Within GGA-PBEsol, Sr3Ga3Ge2NbO14 in P321, no. 150 is found to have a magnetic moment of 0.00 μB per formula unit. Within LDA, Ba2LaRuO6 in P-1 (remark: another spin order may be lower) is found to have a magnetic moment of 2.90 μB/formula unit. Within r²SCAN, HfZrO in Cmmm, no. 65 is found to have a net magnetic moment of 0.00 μB/formula unit. Within r²SCAN, BaAl4 in I4/mmm is found to have a total magnetic moment per formula unit of 0.00 Bohr magnetons. Bi2MnTe4 in R-3m, no. 166 was studied in GGA-PBE (remark: in its own antiferromagnetic order), where its magnetic moment per formula unit equals 0.00 μB. AcRhF7 in P2_1, no. 4 was studied in r²SCAN, where its magnetic moment per formula unit equals 0.00 μB. K2Mn2Ge2O7 in P-31m, no. 162 was studied in r²SCAN, where its magnetic moment equals 0.00 μB per formula unit. CeGa in Pm-3m, no. 221 was studied in r²SCAN (remark: another spin order may be lower), where its total spin moment equals 0.92 μB per formula unit. LaZnSi in P-6m2, no. 187 was studied in r²SCAN, where its magnetic moment equals 0.00 μB/formula unit. Ba2TiTaO6 in P4/mmm was studied in HSE, where its magnetic moment equals 0.23 μB/formula unit. Within r2SCAN+rVV10, Ti2TaSb in Ama2, no. 40 is found to have a magnetic moment per formula unit of 1.63 μB. Ba2CaAl2Ge2 in Immm, no. 71 was studied in GGA-PBE, where its total magnetic moment equals 0.00 μB per formula unit. NaPdF3 in Pnma, no. 62 was studied in r²SCAN, where its total spin moment equals 0.00 μB/formula unit. Within r²SCAN, Ta3W2Si3B in P63/mcm is found to have a net magnetic moment of 0.00 μB per formula unit. La2MgAl in Fm-3m was studied in r²SCAN, where its total magnetic moment equals 0.00 μB/formula unit. Within r²SCAN, LiYbCu2P2 in P-3m1 is found to have a magnetic moment of 0.00 μB per formula unit.